{"formula": "InGaBP3", "sg": "P63mc", "case": "-3% biaxial strain in the (0001) plane, other dimensions held", "xc": "PET-OMAD-S (machine-learned potential)", "remark": "without LO-TO splitting", "highest optical phonon frequency at Γ [cm-1]": 706}
{"formula": "Cs2PtICl3", "sg": "Amm2, orthorhombic", "xc": "r2SCAN+rVV10 shifted to the HSE06 gap", "refractive index n (λ → ∞)": 1.79, "electronic dielectric constant": 3.19, "index of refraction at 589 nm": 1.83, "birefringence Δn at long wavelengths": 0.196, "optical anisotropy Δn (589 nm)": 0.228, "Abbe's number": 25}
{"formula": "Ba4VN4", "sg": "P-1, triclinic", "xc": "r²SCAN", "shear modulus [GPa]": 18.1, "elastic modulus (E) [GPa]": 46.8, "transverse contraction ratio": 0.29, "ρ_calc [g/cc]": 5.31, "bulk modulus under hydrostatic loading [GPa]": 31.6, "universal anisotropy index A^U": 2.9}
{"formula": "GaSc2Al3N6", "sg": "P3m1, trigonal", "xc": "r²SCAN", "elastic stiffness constant C13 [GPa]": 85.11, "elastic stiffness constant C33 [GPa]": 575.7, "elastic stiffness constant C44 [GPa]": 151.7, "Poisson's ratio (Voigt–Reuss–Hill average)": 0.218, "longitudinal sound velocity vl (polycrystalline) [km s⁻¹]": 9.973, "transverse sound velocity vt of the polycrystalline aggregate [km s⁻¹]": 5.987}